Computed values

Q: What does an independent-particle absorption spectrum (r2SCAN, shifted to HSE06's gap) give for MoLiSbO₆ in #60?
A: The birefringence (λ = 589 nm) is 0.241, the n(589 nm) is 2.41 and the calculated offset of the absorption edge above Eg is 0.23 eV.

Q: What does an independent-particle absorption spectrum (r2SCAN+rVV10, shifted to HSE06's gap) give for W3P2Se6F6 in P321?
A: The birefringence (λ = 589 nm) is 1.384, the n(589 nm) is 3.30 and the calculated offset of the absorption edge above Eg is 0.00 eV.

Task: estimate the an independent-particle absorption spectrum (r2SCAN+rVV10, shifted to HSE06's gap) result for CsBr₄Cl in #11.
Answer: birefringence (λ = 589 nm) 0.860, n(589 nm) 2.21 and calculated offset of the absorption edge above Eg 0.30 eV

Task: estimate the an independent-particle absorption spectrum (r2SCAN+rVV10, shifted to HSE06's gap) result for Rb₃P₄F₃ in #10.
Answer: birefringence (λ = 589 nm) 0.897, n(589 nm) 2.59 and calculated offset of the absorption edge above Eg 0.26 eV